First-principles data

NbNd2KO6 (C2/m) by r²SCAN => mean Bader charge (K) 0.84 e, mean Bader charge (Nd) 2.22 e, mean Bader charge (Nb) 2.72 e, mean Bader charge (O) -1.33 e
Sc2NiAg (Fm-3m) by r²SCAN => mean Bader charge (Sc) 1.52 e, mean Bader charge (Ni) -1.53 e, mean Bader charge (Ag) -1.51 e